DFT results

Ge₂SSe (space group Pmn2₁, #31) | rev-vdW-DF2 | unit cell volume 177.5 Å³ | number of atoms in the cell 8 | volume per atom 22.18 Å³
Sb₇GaP₂As₆ (space group Pmm2, #25) | r2SCAN meta-GGA | unit cell volume (Z = 1) 461.3 Å³ | volume per atom 28.83 Å³
MgAu₂O₄ (space group I4₁/amd, #141) | r2SCAN+U | unit cell volume (28 atoms) 404.9 Å³ | volume per atom 14.46 Å³
GeTe (space group R3̄m, #166) | DFT-LDA | unit cell volume (hexagonal axes, Z = 6) 310.5 Å³ | volume per atom 25.88 Å³
Ca4GdO(BO3)3 (space group Cm) | PBE0 | unit cell volume (36 atoms) 452.2 Å³
K₂CdH₄ (space group I4/mmm, #139) | DFT-LDA | unit cell volume (Z = 2) 209.9 Å³
L10 PtMn | GGA-PBEsol | unit cell volume (Z = 1) 27.80 Å³
Ba₃Sr₂Ti₅O₁₅ (space group C2/m, #12) | revPBE | unit cell volume 646.0 Å³ | number of formula units Z 2
RbTlHg₂F₈ (space group P2/m, #10) | r2SCAN meta-GGA | unit cell volume (12 atoms) 198.4 Å³
SrSn(AsO₄)₂ (space group C2/m, #12) | HSE06 hybrid DFT | unit cell volume (24 atoms) 349.0 Å³
MgZn3O4 (space group Pm) | SevenNet-0+D3(BJ) (machine-learned potential) | unit cell volume 96.75 Å³ | number of formula units Z 1 | volume per atom 12.09 Å³
CuGa3As2Se2 (space group P-4m2) | r2SCAN meta-GGA | unit cell volume (Z = 1) 178.4 Å³ | volume per atom 22.30 Å³
HfZrTi2O8 (space group P422) | GGA-PBEsol | unit cell volume 123.9 Å³ | number of atoms in the cell 12
Sc₂CuAl (space group P4/mmm, #123) | HSE06 hybrid DFT | unit cell volume 74.09 Å³ | number of formula units Z 1 | volume per atom 18.52 Å³
NiSb2O6 (space group Cmmm) | GGA-PBEsol | unit cell volume 407.8 Å³ | number of formula units Z 4
ScSeO (space group Cmce, #64) | MACE-MPA-0 (machine-learned potential) | unit cell volume 373.9 Å³ | number of atoms in the cell 24 | volume per atom 15.58 Å³
Mg₂Zn₂SSe₃ (space group Pm, #6) | SevenNet-l3i5 (machine-learned potential) | unit cell volume (8 atoms) 195.4 Å³
CdAlSbSe (space group R3m, #160) | HSE06 hybrid DFT | unit cell volume (hexagonal axes, 12 atoms) 348.4 Å³ | volume per atom 29.03 Å³
CaAu₂GaAl (space group P4/nmm, #129) | r2SCAN meta-GGA | unit cell volume 201.6 Å³ | number of atoms in the cell 10
LiCo₂CrO₄ (space group P1, #1) | r2SCAN+U | unit cell volume (16 atoms) 147.0 Å³
Ta₅N₆ (space group P6₃/mcm, #193) | PET-MAD-S 1.6 (machine-learned potential) | unit cell volume (Z = 2) 243.7 Å³
NbWSe₄ (space group Cm, #8) | BEEF-vdW | unit cell volume 271.3 Å³ | number of atoms in the cell 12
Fe2MoAl (space group Fm-3m) | r2SCAN meta-GGA | unit cell volume (Z = 4) 207.5 Å³ | volume per atom 12.97 Å³
Ga2PAs (space group P-4m2) | GGA-PBE | unit cell volume 180.7 Å³ | number of atoms in the cell 8 | volume per atom 22.59 Å³
MoZrN₂ (space group P6₃/mmc, #194) | LAK | unit cell volume 90.68 Å³ | number of formula units Z 2
Pt₃Ge₄ (space group C2/m, #12) | r2SCAN meta-GGA | unit cell volume 246.0 Å³ | number of atoms in the cell 14
Li2CdTiO4 (space group I-42m) | HSEsol | unit cell volume 185.6 Å³ | number of atoms in the cell 16
Sr₂CdPtO₆ (space group P2₁/c, #14) | r2SCAN meta-GGA | unit cell volume (Z = 2) 272.4 Å³
TiNb (space group I4/mmm, #139) | HISS | unit cell volume 279.9 Å³ | number of atoms in the cell 16
Au₅Pd₃Sn₈ (space group P3̄m1, #164) | PET-OMat-S (machine-learned potential) | unit cell volume (Z = 1) 360.9 Å³ | volume per atom 22.55 Å³
BaSr₂₃Ca₈O₃₂ (space group P4/mmm, #123) | r2SCAN0 | unit cell volume 1045 Å³ | number of atoms in the cell 64
FeCl3 (space group Fddd) | r2SCAN+U+rVV10 | unit cell volume (64 atoms) 1475 Å³ | volume per atom 23.05 Å³